Computed values

With DFT (r2SCAN), we obtain for AsCsMgO4 (space group R-3) a mean Bader basin volume V_Bader of Cs of 35.2 Å3, a mean Bader basin volume V_Bader of Mg of 4.7 Å3, a mean Bader basin volume V_Bader of As of 7.6 Å3 and a mean Bader basin volume V_Bader of O of 15.8 Å3.
Calculations on La3Ga5TaO14 (space group P321) with DFT (r2SCAN) yield a plasma energy ħω_p of 1.24 eV, a root-mean-square Fermi velocity of 2.34 ×10⁵ m/s, a product of electrical resistivity ρ and carrier mean free path λ of 101 ×10⁻¹⁶ Ω m², a plasma frequency along the direction where it is lowest of 0.22 eV, a Drude plasma energy (maximum over directions) of 2.13 eV and a resistivity scaling figure of merit ρλ for the best axis of 35.3 ×10⁻¹⁶ Ω m².
With DFT (r2SCAN), we obtain for the Na5O5V (1 1 1) surface (space group Pbcm) (a half layer of Na4O2 termination above 2 Na, from the bulk band edges) a surface ionization potential (IP) of 3.5 eV.
Calculations on gallium on the zinc site in cubic spinel zinc gallate with r2SCAN with HSE06 band edges (remark: further charges may be stable) yield a charge-state transition level (+1/0) referenced to the VBM of 4.37 eV and a charge-state transition level (+1/0) under the CBM of 0.03 eV.
With r2SCAN+rVV10, we obtain for uranium oxytribromide (UOBr3) (space group C2/m) an E_above_hull of 0.0 meV atom⁻¹, a crystal binding energy relative to isolated atoms of 4.69 eV atom⁻¹, a density ρ of 5.84 g/cm^3 and a DFT+SOC formation energy of -2.060 eV atom⁻¹. Measurements on UOBr3 (phase not stated) find a formation enthalpy of -235.9 kcal/mol (298 K).
With r2SCAN+U shifted to the HSE06 gap, we obtain for F8K3NiTl3 (space group R-3m) a direct absorption onset at α = 1 μm⁻¹ of 4.48 eV, a calculated absorption edge offset above Eg of 0.10 eV, a direct absorption onset at α = 10 μm⁻¹ of 4.61 eV, a direct absorption coefficient at 589 nm of 0.00 per μm and a limiting efficiency of a 0.5-micrometre-thick solar cell based on the direct absorption spectrum of 0.0 %.
With r2SCAN+U, we obtain for thallium tungstate (Tl2WO4) (space group P-1) a B0 of 29 GPa.
Calculations on Re on W's site in 3R-WSe2 (space group R3m) with r2SCAN+rVV10 with HSE06 band edges yield a charge-state transition level (+1/0) referenced to the VBM of 1.06 eV and a charge-state transition level (+1/0) under the CBM of 0.48 eV.
With DFT (r2SCAN), we obtain for B5N3PAs (space group Imm2) (+2.25% shear strain between [001] and [100]) a lowest optical phonon frequency at Γ (imaginary shown as negative) of 182.5 cm⁻¹.
With r2SCAN+rVV10 shifted to the HSE06 gap, we obtain for C12H12N2O3S (space group P-1) a calculated absorption edge offset above Eg of 0.01 eV, a direct absorption onset at α = 10 μm⁻¹ of 4.00 eV, a direct absorption coefficient at 589 nm of 0.00 per μm and a limiting efficiency of a 0.5-micrometre-thick solar cell based on the direct absorption spectrum of 9.6 %.
Calculations on the gallium nitride (10-10)/Zr3In interface with r2SCAN with HSE06 band edges (remark: this method failed its lab check) yield an n-type Schottky barrier height of 0.19 eV and a p-type Schottky barrier height of 2.96 eV.
With r2SCAN+rVV10, we obtain for amorphous Ta54Pb25Zr21 oxide (remark: a learned potential made the glass) a harmonic cV at 500 K of 0.335 J g⁻¹ K⁻¹ and a harmonic cV at 600 K of 0.346 J g⁻¹ K⁻¹.
Calculations on AsLaO3 (space group P21/m) with DFT (r2SCAN) yield a Fröhlich coupling constant α for electrons of 3.17, a polaronic binding energy of a conduction electron of 155 meV, an electron-polaron mass m_pol of 2.1 mₑ, a Frohlich coupling strength for holes of 4.18, a hole polaron binding energy of 202 meV and an average longitudinal optical (LO) phonon energy of 47 meV.
With r2SCAN+rVV10, we obtain for Br6KNp2 (space group C2/m) a volume magnetization μ0M of 0.31 T.
With r2SCAN+rVV10 with HSE06 band edges, we obtain for substitutional nitrogen on the sulfur site in orpiment (arsenic trisulfide) (space group P21/c) (site 4e at 0.39 0.62 0.9, in the growth that favours it most) a defect formation energy at the valence band maximum (q = +1) of 2.59 eV, a defect formation energy at the valence band maximum (q = 0) of 3.03 eV and a defect formation energy at the valence band maximum (q = -1) of 3.83 eV.
With DFT (r2SCAN), we obtain for GaLaOS2 (space group Pca21) (at 300 K) a frequency below which phonons contribute 50% of κL in 100 nm grains of 65 cm⁻¹ and a frequency below which phonons contribute 90% of κL in 100 nm grains of 285 cm⁻¹.
Calculations on Y2ScInC (space group P4/mmm) with DFT (r2SCAN) yield a solar absorptance of an opaque sample of 54 %, a fraction of daylight transmitted by a 10-nm-thick film of 22 %, a width of the hyperbolic region of 0.00 eV and an average interband ε₂ between 800 and 2500 nm of 16.
Calculations on Cs2Cu2S4Ti (space group P42/mcm) with r2SCAN+rVV10 yield a number of electrons in occupied 5p states per Cs atom of 6.0, an occupied Cs 5p band centre relative to the VBM of -8.62 eV, a number of electrons in occupied 3d states per Cu atom of 9.7, an occupied Cu 3d band centre relative to the VBM of -1.79 eV, a number of electrons in occupied 3d states per Ti atom of 2.8 and an occupied Ti 3d band centre relative to the VBM of -2.61 eV.
Calculations on LiTl2AgSe2 (space group Ibam) with r2SCAN+rVV10 yield a calculated smallest direct gap of 1.17 eV and a calculated band gap in the presence of spin-orbit coupling of 0.85 eV.
Calculations on double perovskite Ba2GdO6Sb with hybrid DFT (HSE06) yield a maximum local spin moment of 6.848 μ_B.
With hybrid DFT (HSE06), we obtain for Al3Ga2RuSc3 (space group P-62m) a D(E) averaged from about 0.2 eV below to about 0.2 eV above EF of 0.371 states/eV per atom.
With DFT (r2SCAN), we obtain for BaHgCr2O8 (space group R-3) a shortest Cr–O bond length of 1.63 Å, a shortest Hg–O bond length of 2.34 Å and a shortest Ba–O bond length of 2.92 Å.
Calculations on the boron-selenium pair (B_Si–Se_Si) in silicon-I with hybrid DFT (HSE06) yield a binding energy ((B_Si–Se_Si)⁺¹ formed from B_Si⁻¹ + Se_Si⁺², > 0 is attractive) of 0.72 eV and a binding energy ((B_Si–Se_Si)⁰ formed from B_Si⁻¹ + Se_Si⁺¹, > 0 is attractive) of 0.38 eV.
With r2SCAN+rVV10, we obtain for TlPbSnBr6 (space group P-31c) a shortest Sn–Br bond length of 2.79 Å, a shortest Pb–Br bond length of 3.03 Å and a shortest Tl–Br bond length of 3.23 Å.
With HSE06 + SOC, we obtain for a MgS0.125Te0.875/CdSe0.25Te0.75 heterostructure on a (110) CdSe0.25Te0.75 substrate a conduction-band offset (CdSe0.25Te0.75 minus MgS0.125Te0.875) of -1.001 eV, a valence-band offset (MgS0.125Te0.875 minus CdSe0.25Te0.75) of -0.560 eV, a calculated bandgap of MgS0.125Te0.875 of 2.707 eV and a calculated bandgap of CdSe0.25Te0.75 of 1.146 eV.
With PBE0-1/3, we obtain for Sc2AlN3 (space group I4/mmm) a calculated lowest direct bandgap of 2.836 eV.
Calculations on CrVO3 (space group R-3) with r2SCAN+U yield a F_vib(50 K) of 75 meV atom⁻¹, a F_vib(100 K) of 75 meV atom⁻¹, a F_vib(200 K) of 70 meV atom⁻¹, a F_vib(298 K) of 58 meV atom⁻¹, a F_vib(600 K) of -11 meV atom⁻¹ and a F_vib(1000 K) of -157 meV atom⁻¹.
With DFT (r2SCAN), we obtain for the (21-30) surface of eta-Cu2In (space group P63/mmc) (ending in half a plane of Cu over CuIn) a specific surface energy of 0.9 J/m².
With DFT (r2SCAN), we obtain for Cu4Si (space group I4/m) (+2.25% uniaxial strain along [001]) a D(E) averaged from about 0.2 eV below to about 0.2 eV above EF of 0.255 states/eV per atom, an elastic strain energy of 2.000 meV atom⁻¹ and a uniaxial stress (tension positive) of 2.804 GPa.
With DFT-PBEsol, we obtain for CGaTi3 (space group Cmcm) a lowest optical phonon frequency at Γ (imaginary shown as negative) of 137.2 cm⁻¹.
With r2SCAN+D3(BJ), we obtain for Mo3S4Se2Te2W (space group P3m1) (P3m1 order with 0% unlike pairs) a volume of 20 Å3/atom.
With HISS, we obtain for lithium nitride (Li3N) (space group P6/mmm) (on the r2SCAN structure) a calculated smallest direct gap of 2.81 eV.